FeB-type TiSi (Pnma, orthorhombic) was studied in r2SCAN+rVV10, where its average formation energy E_f for a vacancy set equals 2.42 eV.